Computed values

Compound & Symmetry & Method & Direction-averaged linear CTE at 300 K from PBEsol [ppm/K] & Average Grüneisen parameter at 300 K (PBEsol) \\
\hline
MgYb$_{3}$ & Pm-3m & PBEsol, quasi-harmonic to first order & 18.8 & 0.97 \\